1. wurtzite gallium nitride (P63mc): r2SCAN conduction-band Fröhlich electron–phonon coupling constant 0.442, E_b (electron polaron) 41 meV, polaron effective mass m*_p (electron) 0.20 m_e, hole Fröhlich parameter α_h 1.16, polaron binding energy E_p (holes) 108 meV, hole polaron effective mass 1.9 m_e
2. Nb6AlSb (niobium aluminum antimonide) (F4132), periodic 2/2 multilayer: SevenNet-0 (machine-learned potential) formation enthalpy -0.23 eV/atom
3. Ta4CrFe3 intermetallic (P4/mmm): r2SCAN relative change in magnetic moment per unit volumetric strain, (dM/M)/(dV/V) 2.86, bulk modulus −V(∂P/∂V) 212 GPa
4. ScMgPt4Ga2 intermetallic (P4/mmm): r2SCAN real part of the relative permittivity at 633 nm -5.3, imaginary part of the dielectric function at 633 nm 16
5. Pd2CuGa intermetallic (P4/mmm): HISS calculated E_gap 0.00 eV
6. ordered Ga0.5Al0.5Sb (R3m): r2SCAN single-axis r.m.s. amplitude of vibration of Al at 0 K 5.4 pm, single-axis r.m.s. amplitude of vibration of Al at room temperature 10.5 pm, single-axis r.m.s. amplitude of vibration of Ga at 0 K 4.5 pm, single-axis r.m.s. amplitude of vibration of Ga at room temperature 10.7 pm, single-axis r.m.s. amplitude of vibration of Sb at 0 K 3.9 pm, single-axis r.m.s. amplitude of vibration of Sb at room temperature 9.8 pm
7. La4C2N5 (C2/m): r2SCAN B_0 143 GPa
8. rock-salt yttrium nitride (Fm-3m), geometry optimized with r2SCAN: G0W0 from HSE06 calculated E_gap 1.42 eV [experiment: band gap 1.5 eV]
9. Nb2VSe6 (niobium vanadium selenide) (P-1): r²SCAN+rVV10 elastic modulus c45 -0.4 GPa, elastic modulus c46 0.6 GPa, elastic modulus c56 -17.2 GPa
10. Al2V2O7 (aluminum vanadium oxide) (C2/c): r²SCAN+U electric field gradient V_zz at Al -1.09 ×10²¹ V/m², asymmetry parameter η of the Al EFG tensor 0.71, modulus of the aluminum nuclear quadrupole coupling e²Qq/h 3.86 MHz, maximum aluminum nuclear quadrupole resonance (NQR) frequency 1.07 MHz, electric field gradient V_zz at V 5.44 ×10²¹ V/m², asymmetry parameter η of the V EFG tensor 0.59
11. WTeSe (P-6m2), at 600 K: r²SCAN+rVV10 a-axis κ_ph within one 100 nm crystallite 10 W/m·K, lattice thermal conductivity along the b axis within a single 100 nm grain 10 W/m·K, κ_L along c in a single 100 nm grain 0.30 W/m·K
12. TbFe3(BO3)4 (P3121): r²SCAN+U ⟨V_Bader⟩(Tb) 13.9 Å^3, ⟨V_Bader⟩(Fe) 7.6 Å^3, ⟨V_Bader⟩(B) 1.5 Å^3, ⟨V_Bader⟩(O) 13.0 Å^3
13. Al3CuP2Se2 (P-4m2), phosphorus vacancy defect (VP): r²SCAN with HSE06 band edges (remark: further charges may be stable) (+/-) CTL above the VBM 1.01 eV, (+/-) CTL below the CBM 0.90 eV
14. VCu3 intermetallic (I4/mmm), same cell size and shape as VNi3: BLYP magnetization M 0.43 Bohr magnetons per atom
15. PaNp2S6 (protactinium neptunium sulfide) (Immm): r2SCAN Np spin moment magnitude (with SOC) 3.16 μB, total spin magnetic moment with spin-orbit coupling 6.71 μB per formula unit
16. Hf-Zr-O-N glass (cation ratio Hf:Zr = 68:32, N/(N+O) = 0.41): r²SCAN+rVV10 (remark: a learned potential made the glass) mass density (ρ) 8.390 g cm⁻³, Young's modulus 150.032 GPa, average cation CN 5.881, average nearest-neighbor bond length 2.131 Å, per-atom formation energy -2.840 eV/atom
17. CdSrAsF (P4/nmm): r²SCAN shifted to the HSE06 gap calculated absorption onset relative to the band gap 0.03 eV, direct absorption onset at α = 10 μm⁻¹ 2.52 eV, α_direct at λ = 589 nm 4.3 per μm, ideal PCE at 0.5 μm absorber thickness (direct transitions only) 28.2 %
18. La5Sn3C (P63/mcm): r2SCAN occupied Sn 5p band center relative to the Fermi level -1.33 eV, C 2p PDOS per atom integrated over occupied states 3.2, occupied C 2p band center relative to the Fermi level -1.42 eV
19. Sm4Ag3Zn (P4/mmm): r2SCAN (remark: 4f levels left out) calculated E_gap 0.00 eV
20. HgZn2Te3 (Cc), Sm on Hg's site, in the growth that favours it most: r²SCAN+rVV10 with HSE06 band edges (remark: further charges may be stable) defect formation energy of the +1 charge state for E_F at the valence band edge 1.11 eV, defect formation energy of the -1 charge state for E_F at the valence band edge 3.88 eV
21. Co2NiPt3Cu6 intermetallic (C2/m): r2SCAN average distance from Co to its 12 nearest neighbors 2.574 Å, average distance from Ni to its 12 nearest neighbors 2.571 Å
22. Ba4Nb4O11 (barium niobium oxide) (P4/mmm), (110) facet: r2SCAN surface energy 1.24 J m⁻²
23. GaP3N6 (I-42d): HISS HISS-predicted energy gap 5.15 eV, calculated HISS minimum direct gap minus fundamental gap 0.09 eV
24. Sc2Co3Ge (P63/mmc), (10-12) surface: r2SCAN surface energy 1.77 J m⁻²
25. Na3LiZn2H8 (sodium lithium zinc hydride) (P-3m1): r2SCAN energy above the convex hull 3 meV atom⁻¹, cohesive energy 2.13 eV/atom, calculated density 2.24 g cm⁻³
26. Ge9C (Imm2): HSE06 calculated E_gap 0.00 eV
27. SrErZn4 (P6/mmm): r2SCAN ξ_0 (clean limit, r2SCAN) 3102 nm, r2SCAN London penetration depth λ_L in the clean limit 58 nm, twice the first moment of the Eliashberg function α²F(ω) 65.4 meV², r2SCAN logarithmically averaged phonon energy ħω_log 10.6 meV
28. BaSrAuSb (barium strontium gold antimonide) (F-43m): r²SCAN+rVV10 single-axis rms displacement u_rms (Ba, 0 K) 0.042 Å, single-axis rms displacement u_rms (Sr, 0 K) 0.049 Å, single-axis rms displacement u_rms (Au, 0 K) 0.050 Å, single-axis rms displacement u_rms (Sb, 0 K) 0.042 Å
29. Bi2LaO4Br (P4/mmm), -1.6% uniaxial deformation along [100]: r²SCAN+D3(BJ)-ATM (remark: without LO-TO splitting) maximum zone-center phonon frequency (no LO-TO splitting) 520 cm-1
30. KUB2O6 (R-3): r²SCAN+U separation of the two highest valence bands in the VBM spin channel 0.78 eV, splitting between the highest spin-up and highest spin-down valence states 0.83 eV
31. Ba2ScZrO6 (barium scandium zirconium oxide) (Fm-3m): LDA mean atomic volume 14.1 Å3/atom
32. aluminum phosphate (AlPO4) (C2): r2SCAN (remark: signs depend on the cell's orientation) r63 0.01 pm/V, r52 0.00 pm/V